DFT results

| formula | space group | method | result |
|---|---|---|---|
| HfCr2N | Cmmm, #65 | r²SCAN | conventional cell volume (Z = 2) 97.90 Å³ |
| CdO | P3m1 | vdW-DF-cx | conventional cell volume (Z = 6) 193.6 Å³ |
| In6AlGaSb8 | Amm2, #38 | PBEsol+D3 | conventional cell volume (32 atoms) 1055 Å³ |
| ilmenite-type ZnSnO3 | R-3, #148 | HISS | conventional cell volume (hexagonal axes, 30 atoms) 336.0 Å³ |
| YRh3C | Pm-3m | PET-OMAD-S (machine-learned potential) | conventional cell volume (5 atoms) 69.88 Å³ |
| CsRbPb2F6 | Pmc21, #26 | r²SCAN | conventional cell volume 427.2 Å³; number of formula units Z 2 |
| L12 AuCu3 | Pm-3m, #221 | GGA-PBE | conventional cell volume 54.66 Å³; number of atoms in the cell 4 |
| RhPdCuSn | I-4m2 | r²SCAN | conventional cell volume (Z = 2) 119.4 Å³ |